Simulation summary

## BaCeAgTe2Se [Cmcm]
r2SCAN+rVV10 results
cell volume V (Z = 4): 755.3 Å³

## CF2N2Sr2 [P-3m1]
HSE06 hybrid DFT results
volume of the conventional unit cell: 118.4 Å³
number of atoms in the cell: 7
volume per atom: 16.92 Å³

## Mg3N3Sc [P31]
r2SCAN meta-GGA results
cell volume V (21 atoms): 281.2 Å³

## Li5Sr3Ag2 [P4/mbm]
r2SCAN meta-GGA results
cell volume (Z = 2): 568.8 Å³
volume per atom: 28.44 Å³

## C12H24N3O12Sm [R3]
r2SCAN+rVV10 results
conventional cell volume (hexagonal axes): 1320 Å³
number of formula units Z: 3

## Ca2O6SnZr [P4/mmm]
MACE-MPA-0 (machine-learned potential) results
volume of the unit cell (Z = 1): 139.4 Å³

## CsIO6Pb [P312]
DFT (PBEsol) results
volume of the conventional unit cell: 173.4 Å³
number of atoms in the cell: 9

## AlCrFe2 [F-43m]
SevenNet-0 (machine-learned potential) results
volume of the conventional unit cell (16 atoms): 197.3 Å³
volume per atom: 12.33 Å³

## ClLi5S2 [R3m]
r2SCAN meta-GGA results
cell volume (hexagonal axes): 403.0 Å³
number of atoms in the cell: 24

## FeSiTb [P4/nmm]
r2SCAN meta-GGA results
unit-cell volume: 109.4 Å³
number of atoms in the cell: 6

## Co2ZnZr2 [C2/m]
r2SCAN meta-GGA results
volume of the unit cell: 155.9 Å³
number of atoms in the cell: 10

## Mo2WPt12 [I4/m]
PET-MAD-S 1.6 (machine-learned potential) results
conventional cell volume: 456.9 Å³
number of atoms in the cell: 30
volume per atom: 15.23 Å³